DFT results

According to PET-OMat-S+D3(BJ) (machine-learned potential), ZrSiC₂ (#186) has a unit cell volume (Z = 2) of 106.2 Å³. According to PBE+D3(BJ), Bi₅SbTe₆ (#156) has a unit cell volume (Z = 1) of 398.7 Å³. According to BEEF-vdW, PbF2 (Fm-3m) has a unit cell volume of 222.6 Å³ and a number of atoms in the cell of 12. According to r²SCAN+rVV10, WMgO₄ (#12) has a unit cell volume of 600.5 Å³, a number of atoms in the cell of 48 and a volume per atom of 12.51 Å³. At the r²SCAN+rVV10 level, InTl₄I₅ (#71) shows a unit cell volume (Z = 2) of 835.6 Å³. According to r²SCAN+U, Cs₂CrCl₅·4H₂O (#15) has a unit cell volume (Z = 4) of 1454 Å³. According to PET-MAD-S 1.6 (machine-learned potential), PdRh₂La₂Ge₃ (#38) has a unit cell volume (16 atoms) of 320.1 Å³. According to DFT (PBEsol), RuTa₇ (#139) has a unit cell volume (Z = 2) of 271.8 Å³ and a volume per atom of 16.99 Å³. At the MACE-MPA-0 (machine-learned potential) level, AlPd (#198) shows a unit cell volume (Z = 4) of 117.0 Å³. At the PET-MAD-S 1.6 (machine-learned potential) level, Nb₂VCN₂ (#5) shows a unit cell volume of 124.8 Å³ and a number of atoms in the cell of 12. At the r2SCAN meta-GGA level, Pt₇PdZr (#42) shows a unit cell volume of 563.9 Å³, a number of formula units Z of 4 and a volume per atom of 15.66 Å³. At the SevenNet-l3i5 (machine-learned potential) level, BP (#136) shows a unit cell volume of 95.64 Å³ and a number of formula units Z of 4.